Computed values

| Formula | Space group | Theory | Result |
|---|---|---|---|
| LiZnGe | F-43m | r²SCAN | lowest optical phonon at the zone centre (negative if imaginary) 100.3 cm⁻¹ |
| Cu$_2$GeSr | P6$_3$/mmc | r²SCAN | resistivity times mean free path along worst axis 29.8 ×10⁻¹⁶ Ω m² |
| VFe2Ni5 | Fmm2 | r²SCAN | net moment 0.84 μB/atom |
| Al$_5$La$_2$Rh$_3$ | Ibam | r²SCAN | volume 19.1 Å³/atom |